{"compound": "hexagonal Sr2RuGa3", "space_group": "P63/mmc, No. 194", "method": "r2SCAN", "L* value": 78, "a*": 1, "b* coordinate in CIELAB colour space": 4, "C*": 4}
{"compound": "spinel cadmium iron oxide (100)", "method": "r2SCAN+U", "anion-site hydrogen adsorption energy ΔE_ads [eV]": -1.16}
{"compound": "orthorhombic Hf2Ir5Mn", "space_group": "Amm2, No. 38", "method": "PBEsol", "magnetic moment [Bohr magnetons per atom]": 0.39}
{"compound": "melilite-type Ca2BeSi2O7", "method": "r2SCAN", "electron mass m* in the basal (ab) plane [m_0]": 0.50, "electron effective mass along c [m_0]": 0.58}
{"compound": "rhombohedral Cs2Zr(IO3)6", "space_group": "R-3, No. 148", "system": "evaluated at temperature T = 300 K", "method": "r2SCAN", "κ_lat (a axis) [W/(m K)]": 0.99, "κ_lat (b axis) [W/(m K)]": 0.99, "κph ∥ c [W/(m K)]": 1.1}
{"compound": "hexagonal TiZr8", "space_group": "P6/mmm, No. 191", "method": "r2SCAN+SOC", "formation enthalpy [eV atom⁻¹]": 0.02}
{"compound": "CaVZnF6", "space_group": "P312", "method": "AM05", "lowest optical phonon frequency at Γ (imaginary shown as negative) [1/cm]": 102.5}
{"compound": "monoclinic InGa3N4", "space_group": "Cm, No. 8", "method": "r2SCAN + spin-orbit coupling", "Seebeck coefficient S of the undoped material in its most conductive direction at 900 K [μV/K]": -540, "intrinsic thermopower along the second most conductive direction at 900 K [μV/K]": -701, "Seebeck coefficient α without doping (third most conductive axis, T = 900 K) [μV/K]": -640}